Simulation summary

At the DFT-r2SCAN level, zircon (ZrSiO<sub>4</sub>) (300 K) shows a phonon frequency at which cumulative κ<sub>lat</sub> reaches 50% of the total of 110 cm⁻¹ and a phonon frequency at which cumulative κ<sub>lat</sub> reaches 90% of the total of 254 cm⁻¹.